DFT results

According to PET-OMAD-S (machine-learned potential), AlGaInP3 (P3m1, no. 156) has a cell volume (Z = 1) of 131.6 Å³.

At the r2SCAN+rVV10 level, Sr2Sc2O5 (P21/c) shows a volume of the conventional unit cell of 1005 Å³ and a number of formula units Z of 8.

According to r2SCAN+rVV10, Ba2NpRb3Se6 (C2/m, no. 12) has a unit-cell volume (Z = 2) of 843.8 Å³.

At the r2SCAN meta-GGA level, TaSnSi6C4Ge4 (Amm2) shows a cell volume V of 507.0 Å³ and a number of atoms in the cell of 32.

According to PET-OMATPES (a learned potential that was trained on r2SCAN), at its own relaxed structure and not DFT's, cubic Laves phase GdPt2 has a conventional cell volume of 452.4 Å³, a number of atoms in the cell of 24 and a volume per atom of 18.85 Å³.

According to DFT (PBEsol), AlInSe3 (Cc, no. 9) has a unit cell volume of 533.6 Å³, a number of formula units Z of 4 and a volume per atom of 26.68 Å³.

At the HSE06 hybrid DFT level, Be15Al4O21 (P31m) shows a unit cell volume of 315.6 Å³, a number of formula units Z of 1 and a volume per atom of 7.890 Å³.

According to r2SCANh, Cu16N32P15Sb (I-4, no. 82) has a unit cell volume (128 atoms) of 1247 Å³ and a volume per atom of 9.740 Å³.

According to RPBE, TaNbN2 (P-6m2) has a unit cell volume of 44.27 Å³ and a number of atoms in the cell of 4.

According to DFT-LDA, Hf2NSn MAX phase (P63/mmc, no. 194) has a cell volume of 127.2 Å³, a number of atoms in the cell of 8 and a volume per atom of 15.90 Å³.

At the HSE06 hybrid DFT level, Rb2Cd2OSe2 (P-1) shows a unit-cell volume of 194.3 Å³ and a number of formula units Z of 1.

At the PET-OMat-S (machine-learned potential) level, AlBN2 (C2, no. 5) shows a volume of the conventional unit cell of 218.6 Å³, a number of atoms in the cell of 24 and a volume per atom of 9.109 Å³.

At the DFT (PBEsol) level, In2BiTe (Cmcm) shows a cell volume of 515.9 Å³ and a number of formula units Z of 4.

At the DFT (PBE) level, bcc elemental antimony shows a volume of the conventional unit cell (2 atoms) of 54.32 Å³.

According to r2SCAN+rVV10, BiCaRb (P4/nmm, no. 129) has a volume of the conventional unit cell of 252.2 Å³ and a number of atoms in the cell of 6.

At the r2SCAN meta-GGA level, AgAlMoPt (F-43m, no. 216) shows a cell volume V of 251.8 Å³ and a number of atoms in the cell of 16.